With GGA-PBE, we obtain for AlGa3PSb3 [No. 156] a conventional cell volume of 222.1 Å³ and a number of atoms in the cell of 8.

With GGA-PBEsol, we obtain for Ni2VTiSi3Ge [No. 12] a volume of the conventional unit cell (Z = 2) of 199.6 Å³.

With r2SCAN meta-GGA, we obtain for rock-salt YN a unit-cell volume (8 atoms) of 117.3 Å³ and a volume per atom of 14.67 Å³.

With GGA-PBEsol, we obtain for SnZn3S4 [P-43m] a volume of the unit cell of 178.1 Å³, a number of atoms in the cell of 8 and a volume per atom of 22.26 Å³.

Calculations on DyMn6Al6 [Immm] with GGA-PBE yield a conventional cell volume (26 atoms) of 378.3 Å³.

Calculations on AgCs2SbCl6 double perovskite with r2SCAN meta-GGA yield a volume of the conventional unit cell (Z = 4) of 1229 Å³.

Calculations on Cs4Sn2Br3ClI4 [C2/m] with r2SCAN meta-GGA yield a conventional cell volume of 1282 Å³ and a number of formula units Z of 2.

Calculations on PtCoRuSi6 [No. 44] with GGA-PBE yield a unit cell volume (18 atoms) of 261.2 Å³ and a volume per atom of 14.51 Å³.

Calculations on BiMg2ZrO6 [R3] with r2SCAN meta-GGA yield a unit-cell volume (hexagonal axes, 30 atoms) of 360.6 Å³.

With GGA-PBEsol, we obtain for AuNiNb6 [No. 200] a volume of the unit cell (Z = 1) of 133.3 Å³.

With r2SCAN meta-GGA, we obtain for ZnCu4Ir [No. 174] a unit-cell volume of 74.22 Å³ and a number of formula units Z of 1.

Calculations on ReIn8Cd7Cs8F48 [No. 8] with r2SCAN meta-GGA yield a unit cell volume (Z = 2) of 2585 Å³.

With r2SCAN meta-GGA, we obtain for AuLa4N2 [No. 63] a volume of the unit cell of 667.0 Å³ and a number of atoms in the cell of 28.

Calculations on Co4RhIr5 [No. 38] with GGA-PBEsol yield a unit-cell volume of 250.2 Å³, a number of formula units Z of 2 and a volume per atom of 12.51 Å³.

Calculations on tetragonal zircon VBiO4 [No. 141] with r2SCAN meta-GGA yield a cell volume of 343.6 Å³ and a number of formula units Z of 4.

Calculations on RhSiTe [P21/c] with r2SCAN+rVV10 yield a volume of the unit cell (Z = 4) of 229.0 Å³.

Calculations on TiFr2F6 [No. 186] with HSE06 hybrid DFT yield a volume of the conventional unit cell (18 atoms) of 389.7 Å³.

Calculations on Ti2Pb3O7 [No. 36] with r2SCAN+rVV10 yield a volume of the conventional unit cell of 652.8 Å³ and a number of atoms in the cell of 48.

Calculations on tetragonal TiSrO3 with rigid-ion Morse (force field) (remark: doubtful) yield a unit cell volume (20 atoms) of 241.4 Å³ and a volume per atom of 12.07 Å³.

Calculations on Lu4Ac2O8IBr [No. 139] with MACE-MPA-0+D3(BJ) (machine-learned potential) yield a unit cell volume of 581.8 Å³ and a number of formula units Z of 2.

With r2SCAN0, we obtain for monoclinic NbSmO4 a volume of the conventional unit cell (Z = 4) of 305.5 Å³.

Calculations on Zn2La3N3P2 [No. 139] with HSE06 hybrid DFT yield a unit cell volume of 339.5 Å³ and a number of atoms in the cell of 20.

With r2SCAN meta-GGA, we obtain for LaVSb3 [Pbcm] a unit cell volume (Z = 4) of 525.2 Å³.

With r2SCAN meta-GGA, we obtain for Mn2H3 [No. 164] a unit cell volume (Z = 1) of 33.90 Å³.

With r2SCAN meta-GGA, we obtain for Sc2Se3 [No. 62] a unit cell volume (20 atoms) of 426.4 Å³ and a volume per atom of 21.32 Å³.

With MACE-MPA-0 (machine-learned potential), we obtain for BiSbSe3 [No. 6] a unit cell volume of 316.8 Å³ and a number of atoms in the cell of 10.

With r2SCAN meta-GGA, we obtain for ThPd2O4 [No. 88] a unit cell volume (Z = 4) of 358.1 Å³.

With MEAM (force field), we obtain for one-dimensional long-period superstructure Cu3Pd [No. 123] a cell volume V (28 atoms) of 337.0 Å³ and a volume per atom of 12.03 Å³.

With r2SCAN meta-GGA, we obtain for Be3Zn4Ge3O12S [No. 218] a unit cell volume (Z = 2) of 563.5 Å³.

With SCAN+rVV10, we obtain for Ga2AlB2Sb5 [R3m] a volume of the unit cell (hexagonal axes, Z = 3) of 729.9 Å³.

Calculations on PbCdK2O4 [No. 10] with HISS+SOC yield a volume of the conventional unit cell (Z = 1) of 120.4 Å³ and a volume per atom of 15.04 Å³.

Calculations on NiZnO2 [No. 47] with GGA-PBEsol yield a volume of the conventional unit cell of 36.86 Å³ and a number of formula units Z of 1.